DFT results

DFT (r2SCAN) predicts that rhombohedral In₇As₂Sb₅ in R3m has a lowest zone-center optical phonon frequency (negative if imaginary) of 21.36 1/cm.